Q: What does r²SCAN+rVV10 give for Tl3GaTh2Te6 (C2/m)?
A: The distance to the convex hull is 73 meV/atom, the cohesive energy Ec is 3.99 eV atom⁻¹, the calculated density is 7.39 g/cc and the formation energy with SOC is -0.799 eV atom⁻¹.

Q: What does r2SCAN give for Sr5Al3F19 (I4/m)?
A: The distance to the convex hull is 12 meV/atom, the cohesive energy Ec is 5.43 eV atom⁻¹ and the calculated density is 4.14 g/cc.

Task: estimate the r²SCAN+U result for Na3NiGa2O6 (C2/m).
Answer: distance to the convex hull 18 meV/atom and calculated density 4.99 g/cc

Task: estimate the r2SCAN result for RhO(OH) (rhodium oxyhydroxide) (Pmn21).
Answer: distance to the convex hull 0.0 meV/atom, cohesive energy Ec 4.38 eV atom⁻¹ and calculated density 6.85 g/cc

Task: estimate the r²SCAN+rVV10 result for Na6MgBr6Cl2 (Fm-3m).
Answer: distance to the convex hull 21 meV/atom, cohesive energy Ec 3.21 eV atom⁻¹ and calculated density 3.09 g/cc

Task: estimate the r2SCAN result for In4P6N12S (Cm).
Answer: distance to the convex hull 80 meV/atom, cohesive energy Ec 4.35 eV atom⁻¹ and calculated density 4.52 g/cc

Q: What does r²SCAN+rVV10 give for C12H14O2S (P21)?
A: The distance to the convex hull is 178 meV/atom, the cohesive energy Ec is 4.77 eV atom⁻¹ and the calculated density is 1.45 g/cc.

Task: estimate the r²SCAN+rVV10 result for K2SBr2Cl4 (I4/m).
Answer: distance to the convex hull 17 meV/atom, cohesive energy Ec 2.59 eV atom⁻¹ and calculated density 2.88 g/cc

Q: What does r²SCAN+U give for TlGdCu2F8 (I422)?
A: The distance to the convex hull is 40 meV/atom, the calculated density is 6.04 g/cc and the formation energy with SOC is -2.696 eV atom⁻¹.

Task: estimate the r²SCAN+rVV10 result for CrTeBr (P3m1).
Answer: distance to the convex hull 0.0 meV/atom, cohesive energy Ec 3.32 eV atom⁻¹, calculated density 5.40 g/cc and formation energy with SOC -0.733 eV atom⁻¹

Q: What does r²SCAN+rVV10 give for CsI5 (Cmcm)?
A: The distance to the convex hull is 35 meV/atom, the cohesive energy Ec is 1.95 eV atom⁻¹, the calculated density is 4.59 g/cc and the formation energy with SOC is -0.601 eV atom⁻¹.

Q: What does r²SCAN+U give for Mn2OF3 (Pnma)?
A: The distance to the convex hull is 54 meV/atom and the calculated density is 4.14 g/cc.

Task: estimate the r2SCAN result for Cs3PtO4 (I4/mmm).
Answer: distance to the convex hull 0.0 meV/atom, cohesive energy Ec 3.60 eV atom⁻¹, calculated density 5.93 g/cc and formation energy with SOC -1.218 eV atom⁻¹

Q: What does r²SCAN+rVV10 give for Li2S2O6·2H2O (Pnma)?
A: The distance to the convex hull is 29 meV/atom, the cohesive energy Ec is 4.12 eV atom⁻¹ and the calculated density is 2.32 g/cc.
When Li2S2O6(H2O)2 (phase not stated) is measured, the density is 2.158 g/cm³.

Task: estimate the r²SCAN+U result for NaFe3V3O12 (P1).
Answer: distance to the convex hull 13 meV/atom and calculated density 3.66 g/cc

Task: estimate the r²SCAN+rVV10 result for LiPuBr3 (P21/m).
Answer: distance to the convex hull 50 meV/atom, cohesive energy Ec 3.69 eV atom⁻¹, calculated density 5.60 g/cc and formation energy with SOC -1.694 eV atom⁻¹